At the r²SCAN level, CaAs₃ (P-1, triclinic) shows a bulk modulus of 46 GPa. At the HSE06 + SOC level, holes in cubic pyrochlore Ca₂Nb₂O₇ shows a Seebeck coefficient at 600 K (doping 1e+18 per cm³) of 779 μV/K, a Seebeck coefficient at 600 K (doping 1e+19 per cm³) of 581 μV/K, a Seebeck coefficient at 600 K (doping 1e+20 per cm³) of 383 μV/K and a Seebeck coefficient at 600 K (doping 1e+21 per cm³) of 191 μV/K. According to r²SCAN+rVV10 with HSE06 band edges, the F_{Se} defect in AgGaSiSe₄ (I-4, tetragonal) (growth conditions giving the lowest defect formation energy) has a formation energy with Fermi level at valence band top (charge +1) of 0.22 eV and a formation energy with Fermi level at valence band top (charge -1) of 3.07 eV. At the r²SCAN+rVV10 level, Tl₂CeUS₄ (P2/m, monoclinic) shows a calculated least direct gap of 0.64 eV and a calculated band gap with spin-orbit coupling of 0.46 eV. According to r²SCAN, CaAu2Sn3 (C2/m) has an interband ε2 (0.5 eV) of 72, an interband ε2 (0.75 eV) of 65, an interband ε2 (1 eV) of 46, an interband ε2 (1.25 eV) of 34, an interband ε2 (1.5 eV) of 28 and an interband ε2 (2 eV) of 24. At the HSE level, the V_{Ni} (q = 0) defect in ZrPtNi₄ (F-43m, cubic) (24-atom supercell, elemental reference states) (remark: doubtful: it includes the strain energy of another functional's geometry) shows a defect formation energy of -0.76 eV. At the r²SCAN+rVV10 level, ordered Rb₀.₅K₀.₅BaBr₃ (R3, rhombohedral) shows a hole mass (in the ab plane) of 16 m_e and a hole mass (along c) of 8.3 m_e. At the r²SCAN+rVV10 level, Al₂PuCl₈ (C2/c, monoclinic) shows a field gradient Vzz (Al) of -2.05 ×10²¹ V/m², a field gradient's asymmetry (Al) of 0.57, a quadrupole coupling size (Al) of 7.27 MHz and a highest NQR line (Al) of 2.06 MHz. At the r²SCAN+rVV10 level, TiAl(101) on AlN(11−20) (wurtzite structure) (remark: this method failed its lab check) shows a work of separation of 2.32 J/m², a work of adhesion (at most twice the metal's surface energy) of 2.32 J/m² and a contact angle of 82 degrees. According to r²SCAN, CaYRh₄ (F-43m, cubic) has a nearest neighbours (Rh–Rh) of 2.65 Å, a nearest neighbours (Ca–Rh) of 3.11 Å and a nearest neighbours (Y–Rh) of 3.11 Å. At the PET-MAD-S 1.6 (machine-learned potential) level, LiRhF₄ (Cmmm, orthorhombic) shows a lowest optical phonon at the zone centre (negative if imaginary) of 17.99 cm⁻¹. According to r²SCAN, Sr₃Be₂O₅ (P2₁/c, monoclinic) has an elastic constant (C44) of 73.8 GPa, an elastic constant (C55) of 54.0 GPa, an elastic constant (C66) of 49.8 GPa, an elastic constant (C15) of 32.6 GPa, an elastic constant (C25) of 15.4 GPa and an elastic constant (C35) of 43.3 GPa. At the r²SCAN level, Pt₃SnBi₂ (Cmcm, orthorhombic) shows a net moment of 0.00 μB per atom. At the r²SCAN level, Ra2PdAmO6 (Fm-3m) shows a site moments (Pd) of 0.17 μB, a site moments (Am) of 4.48 μB and a site moments (O) of -0.04 μB. According to r²SCAN, CoIr₅Ga₆ (Cmmm, orthorhombic) has an electrons per atom (filled shells, Co 3d) of 7.9, a band centre from the Fermi level (filled shells, Co 3d) of -2.16 eV, an electrons per atom (filled shells, Ir 5d) of 8.1, a band centre from the Fermi level (filled shells, Ir 5d) of -3.53 eV, an electrons per atom (filled shells, Ga 4s) of 1.0 and a band centre from the Fermi level (filled shells, Ga 4s) of -8.52 eV. According to r²SCAN+rVV10, the (01-12) facet of CaHf(BO₃)₂ (R-3, rhombohedral) (atoms: as cut) has a surface semilocal ionisation energy of 6.37 eV and a surface semilocal electron affinity of 0.66 eV.